formula	space group	case	experiment	theory	Sommerfeld coefficient [mJ/(mol K²)]
Ni7Ag	Fm-3m	on the lattice of Pd7Ag	-	PBEsol+DMFT	512.16
CrV2S4Se2	P3m1	-	-	PBEsol+DMFT	25.830
CaNi2In2	I4/mmm	(100) surface, 4.3 Å film	-	PBEsol+DMFT	9.730
PdCo2VN	P4/mmm	-	-	PBEsol+DMFT	23.860
MoV2Te6	C2/m	-	-	PBEsol+DMFT	6.795
SnNiAu	P-62m	-	-	PBEsol+DMFT	6.534
Zr4NbN4	I4/m	-	-	PBEsol+DMFT	8.127
TaMo4N4	I4/m	-	-	PBEsol+DMFT	7.389
PtPdLaGe2	F222	I-4m2 order	-	PBEsol+DMFT	6.480
Co3IrAl4	Pmmm	-	-	PBEsol+DMFT	10.288
Cu3Ti	P4/mmm	-	-	PBEsol+DMFT	24.088
LiCo2Si	Fm-3m	on the lattice of MnCo2Si	-	PBEsol+DMFT	5.808
Pt2Mo-type VNi2	Immm	-0.8% biaxial strain in the (010) plane	-	PBEsol+DMFT	8.310
AlIr3V2	P4/mmm	-	-	PBEsol+DMFT	14.184
HfTi3Mn2	P4/mmm	-	-	PBEsol+DMFT	19.746
epsilon-Fe2N-type V2C	-	-	VC0.5 (alloy, orthorhombic, Pbcn): Sommerfeld coefficient 2.27 mJ/(mol K²)	PBEsol+DMFT	3.723
GaTi2Ge3	Amm2	+2.4% biaxial strain in the (001) plane	-	PBEsol+DMFT	5.370
CoMn2Cr	Fm-3m	-	-	PBEsol+DMFT	92.92
MoV5	P2/m	-	-	PBEsol+DMFT	25.644
CrMo3Ru2	R-3m	+1.2% biaxial strain in the (11-20) plane	-	PBEsol+DMFT	8.982
Co3IrRu3	R3m	-	-	PBEsol+DMFT	43.561
Fe2WV3	P4/mmm	on the lattice of Ta3WFe2	-	PBEsol+DMFT	42.108
Pt5Mo(10-10) surface	P-62m	4.1 Å film	-	PBEsol+DMFT	25.686
NiIr2CoY2	C2/m	-	-	PBEsol+DMFT	17.454
Ni3Rh(111) surface	Pm-3m	6.2 Å film	-	PBEsol+DMFT	55.72
SnRh3(10-10) surface	P63/mmc	4.8 Å film	-	PBEsol+DMFT	13.344
Ga4Ir2Fe	C2/m	-	-	PBEsol+DMFT	37.646
Pt2Pd2Rh	C2/m	on the lattice of RhNi2Pt2	-	PBEsol+DMFT	20.130
VPtS4	C2/m	-	-	PBEsol+DMFT	17.070
GaPd2SrP	I4mm	-	-	PBEsol+DMFT	4.850
Co2LaB2	I4/mmm	-	-	PBEsol+DMFT	5.910
AgAuNi2	Fm-3m	on the lattice of Ni2AuSn	-	PBEsol+DMFT	48.56